PBEsol gives Cd2Hg3STe4 (space group Cm) a unit-cell volume of 646.1 Å³ and a number of formula units Z of 2.
r2SCAN predicts that PdInSn (space group P6$_{3}$mc) has a cell volume V of 134.1 Å³ and a number of formula units Z of 2.
PBEsol gives Ti$_{6}$AlSb$_{2}$ (space group P$\bar{6}$2m) a volume of the unit cell (Z = 1) of 160.1 Å³.
PET-OMAD-S (machine-learned potential) gives Sc2Sb2SeTe5 (space group Cm) a volume of the unit cell of 592.4 Å³ and a number of formula units Z of 2.
PBEsol predicts that CaCdZnS$_{3}$ (space group Cm) has a volume of the unit cell of 291.9 Å³ and a number of atoms in the cell of 12.
LDA gives Be$_{2}$Si$_{2}$P$_{3}$Sb (space group C2) a unit-cell volume of 284.6 Å³ and a number of formula units Z of 2.
r2SCAN gives CsMn$_{2}$AsPo (space group I4mm) a unit cell volume of 306.4 Å³ and a number of formula units Z of 2.
SevenNet-0 (machine-learned potential) gives Hf$_{2}$CrIr (space group P4/mmm) a conventional cell volume of 67.83 Å³ and a number of formula units Z of 1.
r2SCAN+rVV10 predicts that Rb5AgAs2 (space group P63/mmc) has a unit cell volume of 609.1 Å³ and a number of formula units Z of 2.
r2SCAN+rVV10 predicts that Tl$_{3}$YSc$_{2}$Se$_{6}$ (space group C2/m) has a volume of the conventional unit cell of 638.6 Å³ and a number of formula units Z of 2.
r2SCAN+rVV10 predicts that Li$_{2}$Mg$_{3}$BeIn$_{2}$Te$_{8}$ (space group C2) has a volume of the conventional unit cell (32 atoms) of 1005 Å³ and a volume per atom of 31.40 Å³.
SCAN predicts that HfTa (space group P4/mmm) has a conventional cell volume of 38.88 Å³, a number of atoms in the cell of 2 and a volume per atom of 19.44 Å³.